compound	symmetry	system	method	remark	result
Ti3P-type Ta₃Si	-	at 600 K	r2SCAN	metallic, and in good metals electrons carry most of the heat; by PBEsol, their part is 5.5 W/(m K) at 300 K; the lattice part leaves out scattering by electrons, so may be too high	lattice thermal conductivity κL of an individual 100 nm crystallite along the a axis 3.6 W m-1 K-1; lattice contribution to the thermal conductivity along b within one grain of size 100 nm 3.6 W m-1 K-1; single-grain lattice thermal conductivity κl (c axis, 100 nm grain) 4.4 W m-1 K-1
tetragonal Zr₂NiAu₃	P4mm, tetragonal	-	r2SCAN	-	electronic density of states near the Fermi level (within about 0.2 eV) 0.383 states/eV per atom
tetragonal SrCa₂Zn₃	P4/mmm, tetragonal	-	r2SCAN+SOC	-	calculated VBM–CBM gap 0.0 eV
CaPdCd	Pnma	-	r2SCAN	-	electrical resistivity at 300 K 11 μΩ cm
rhombohedral Ag₃Cu₇	R3̄m, rhombohedral	substitutional Mn on the Cu site (Mn_Cu) (site 1 of 4), 4.76% Mn	PBEsol	-	electronic density of states near the Fermi level (within about 0.4 eV) 0.318 states/eV per atom; near-EF spin polarization -6.12 %; net spin magnetisation per cell 3.853 μ_B; largest atomic spin magnetic moment 3.611 μ_B
TbErAg2Se4	#35	antisite terbium on the silver sublattice, in the growth that favours it most	r2SCAN with HSE06 band edges	further charges may be stable	formation energy in the +2 charge state with the Fermi level at the valence band maximum 0.28 eV
tetragonal Ba₅Sn₂As	I4/mcm, tetragonal	-	r2SCAN	-	Vzz(Sn) 19.1 ×10²¹ V/m²; ηQ(Sn) 0.29; Vzz(As) 2.85 ×10²¹ V/m²; ηQ(As) 0.00; absolute value of the nuclear quadrupole coupling constant of arsenic 21.4 MHz; highest-frequency As NQR line 10.7 MHz
orthorhombic Rb₄OICl	Cmcm, orthorhombic	-	r2SCAN+rVV10	-	c-axis electron effective mass 0.40 m₀; electron mass parallel to the a-axis 0.40 m₀; electron effective mass along the b axis 0.47 m₀
hexagonal Y₃Mg₃Rh₂Ag	P6̄2m, hexagonal	-	r2SCAN	-	Fermi-level DOS projected onto Y 4d orbitals (per eV per Y atom) 1.01; Fermi-level DOS projected onto Rh 4d orbitals (per eV per Rh atom) 0.32; Fermi-level DOS projected onto Ag 4d orbitals (per eV per Ag atom) 0.045
monoclinic Rb₂Sc₂TiS₆	C2/m, monoclinic	-	r2SCAN+rVV10 shifted to the HSE06 gap	-	calculated absorption threshold measured from the band-gap energy 0.37 eV; direct absorption onset at α = 10 μm⁻¹ 2.41 eV; α_dir(589 nm) 0.00 per μm; ideal PCE at 0.5 μm absorber thickness (direct transitions only) 13.3 %
amorphous Si oxynitride with 14% N	-	-	r2SCAN+rVV10	a learned potential made the glass; the cells have voids; this method failed its lab check; its conductivities tend to be low	harmonic Allen-Feldman heat conductivity at 300 K 0.982 W m-1 K-1; thermal diffusivity κ/(ρc) at 300 K 0.573 mm²/s
GaAlN2	P-4m2	(102) surface	r2SCAN	may be polar	surface energy σ 2.6 J m-2